Simulation summary

Q: What does r2SCAN + SOC give for mobile electrons in monoclinic SnNbF7 (#11) (remark: The electrons are so heavy that they may hop rather than move in bands, which the calculation assumes)?
A: The thermoelectric power (TEP) at 600 K with doping of 1e+18 per cubic centimetre is -830 uV/K, the thermoelectric power (TEP) at 600 K with doping of 1e+19 per cubic centimetre is -631 uV/K, the thermoelectric power (TEP) at 600 K with doping of 1e+20 per cubic centimetre is -433 uV/K and the thermoelectric power (TEP) at 600 K with doping of 1e+21 per cubic centimetre is -236 uV/K.

Task: estimate the HSE06 + SOC result for holes in BaSr2Te3 (P-3m1).
Answer: thermoelectric power (TEP) at 600 K with doping of 1e+18 per cubic centimetre 552 uV/K, thermoelectric power (TEP) at 600 K with doping of 1e+19 per cubic centimetre 356 uV/K and thermoelectric power (TEP) at 600 K with doping of 1e+20 per cubic centimetre 172 uV/K